Calculated properties

Crystal  Space group  Theory  Result
As1 La3 O6  Cmc2₁  r²SCAN shifted to the HSE06 gap  refractive index n_a at 589 nm 2.04; n_b(589 nm) 2.04; index of refraction for c-polarized light (589 nm) 1.98
C4H5N5O2  P21/c  r²SCAN+rVV10 shifted to the HSE06 gap  refractive index for 589 nm light polarised at an angle of 19° to the a-axis 1.53; n_b(589 nm) 1.81; n(589 nm) at 11° from c 1.93
Br4 Cs2 I2 U1  I4/mmm  r²SCAN+U shifted to the HSE06 gap  n_o(589 nm) 1.85; index of refraction for c-polarized light (589 nm) 1.87
Rb2Ba2UO6  C2/m  r²SCAN shifted to the HSE06 gap  refractive index along c* at a wavelength of 589 nm 1.74; refractive index n_a at 589 nm 1.81; n_b(589 nm) 1.84